Simulation summary

Compound, Symmetry, Case, Functional, Remark, Formation energy from the elements [eV atom⁻¹]
HfTaRu2O8, C2/m, -, DFT (PBEsol), doubtful, -2.1
Ca2TeI2, Immm, -, HSE06+D3, -, -1.7
Mo3Si0.25Ga0.75, "Pm-3n, cubic", disordered solid solution, r2SCAN meta-GGA, -, -0.2
BaMnS3, Pnma, -, r2SCAN meta-GGA, -, -1.5
LaO3Sr2, "Pnma, orthorhombic", -, r2SCAN meta-GGA, -, -2.9
NaLiCuF4, Imma, -, r2SCAN meta-GGA, -, -2.5
Cd2Hg6S5Se3, "P3m1, trigonal", -, vdW-DF2, -, -0.2
Ba6Ge2NO, "Fm-3m, cubic", -, r²SCAN+rVV10, -, -1.1